We ran DFT-PBEsol on YS2 (P42/mnm) and found that its E_form is -1.32 eV per atom.
We ran DFT-r2SCAN on W3Mo (I4/mmm) and found that its single-crystal elastic constant C11 is 505 GPa, its single-crystal elastic constant C12 is 228 GPa, its single-crystal elastic constant C13 is 190 GPa, its single-crystal elastic constant C33 is 548 GPa, its single-crystal elastic constant C44 is 137 GPa and its single-crystal elastic constant C66 is 170 GPa.
When hole transport in Ge2OF5 (C2/m) is calculated with HSE06 + spin-orbit coupling, the S at carrier concentration 1e+18 cm⁻³ and T = 300 K is 715 μV K⁻¹, the S at carrier concentration 1e+19 cm⁻³ and T = 300 K is 517 μV K⁻¹, the S at carrier concentration 1e+20 cm⁻³ and T = 300 K is 320 μV K⁻¹ and the S at carrier concentration 1e+21 cm⁻³ and T = 300 K is 129 μV K⁻¹.
When rhombohedral CdCl2(0001) deposited on cubic Si(111) is calculated with r2SCAN+rVV10 with HSE06 band edges, the valence-band offset (CdCl2 minus Si) is -3.67 eV and the conduction-band offset (CdCl2 minus Si) is 0.0746 eV.
We ran r2SCAN + spin-orbit coupling on hole transport in Lu2Ti2O7 (lutetium titanate) (C2/m) and found that its S at carrier concentration 1e+18 cm⁻³ and T = 900 K is 824 μV K⁻¹, its S at carrier concentration 1e+19 cm⁻³ and T = 900 K is 626 μV K⁻¹, its S at carrier concentration 1e+20 cm⁻³ and T = 900 K is 428 μV K⁻¹ and its S at carrier concentration 1e+21 cm⁻³ and T = 900 K is 236 μV K⁻¹.
When Mg2V3O8 (C2/m) is calculated with DFT-HSE06, the calculated minimum vertical gap between the valence and conduction bands is 2.47 eV.
We ran DFT-r2SCAN on ZrTi3Ir4 (P4/mmm) and found that its single-crystal elastic constant C11 is 328 GPa, its single-crystal elastic constant C12 is 183 GPa, its single-crystal elastic constant C13 is 158 GPa, its single-crystal elastic constant C33 is 376 GPa, its single-crystal elastic constant C44 is 83.5 GPa and its single-crystal elastic constant C66 is 121 GPa.
We ran DFT-r2SCAN on Lu3Ga5O12 garnet and found that its E_form is -2.79 eV per atom.
We ran DFT-r2SCAN on La2Au3Ga6 (P-62m) and found that its unscreened free-carrier plasma energy ħω_p is 3.28 eV, its lowest of the three principal unscreened plasma energies is 2.87 eV, its lowest plasmon energy is 12.70 eV, its opaque-surface solar absorptance α_sol is 42 %, its VLT (10 nm film) is 23 % and its hyperbolic spectral bandwidth Δ(ħω) is 0.00 eV.
We ran DFT-r2SCAN on Ti3TaNb (C2/m) and found that its E_form is 0.06 eV per atom.
We ran r2SCAN+U on CsRb2CrO4 (I-42m) and found that its energy above hull (E_hull) is 46 meV/atom and its density is 4.06 g/cc.
We ran anisotropic Eliashberg theory in r2SCAN on Sc3GeSe2 (Immm) and found that its Tc (anisotropic Eliashberg, r2SCAN, any SOC correction included) is 0.0 K.